Computed values

formula, symmetry, theory, remark, result
La3HfP5, P63/mcm, r2SCAN, -, energy above hull 95 meV/atom; cohesive energy 5.36 eV/atom; states at Fermi level 0.24 per eV per atom; unenhanced Sommerfeld coefficient 5.04 mJ/(mol K²); density 6.19 g/cm³; formation energy with spin-orbit coupling -1.460 eV/atom
TmNi2Al3, "P6/mmm, hexagonal", r2SCAN+DMFT at 600 K with a fixed double counting, 4f levels left out, "magnetic ions' share of the states at the poorer edge of the gap by DMFT, taken as 0 if there is no gap or a wide band sets it 0.00 %; electronic heat capacity coefficient by DMFT 5.22 mJ/(mol K²)"
ordered Ba0.5Sr0.5La2BeO5, "P2_1, monoclinic", "r2SCAN, quasi-harmonic to first order, at constant pressure, with the electrons' part, if any", -, heat capacity at constant pressure at 300 K by r2SCAN 183.6 J/(mol K)
Ti4MoC5, "R-3m, rhombohedral", r2SCAN, -, energy above hull 48 meV/atom; cohesive energy 7.04 eV/atom; states at Fermi level 0.21 per eV per atom; unenhanced Sommerfeld coefficient 5.0 mJ/(mol K²); density 5.68 g/cm³